Calculated properties

compound; space group; system; theory; remark; surface energy [J/m²]
Fe2K4O5; P21/c; (010)-oriented surface, O-terminated, with O and KFe beneath; r²SCAN+U; -; 0.85
Al11As7Te6; F-43m; (110)-oriented surface; r2SCAN; -; 0.62
B2C2Y; P4/mbm; (101)-oriented surface; r2SCAN; -; 1.91
Co5Si; P4/mmm; (110) surface, 7.3 Å film; r2SCAN; doubtful: it includes the strain energy of another functional's geometry; 2.14
Fe3MnNb2; P63/mmc; (20-23)-oriented surface; r2SCAN; -; 2.74
Bi5Cu4S10; C2/m; (001)-oriented surface, S-terminated, with Cu beneath; r2SCAN; -; 0.37
AsFe3; P63/mmc; (10-10)-oriented surface; r2SCAN; -; 1.05
Pt2Pd7; P-31m; (11-20) surface, 4.8 Å film; r2SCAN; -; 1.78